DFT results

Q: What does r²SCAN+rVV10 with HSE06 band edges give for Ir(001) on ZrSiO4(100) (zircon structure)?
A: The ΦBn is 2.47 eV.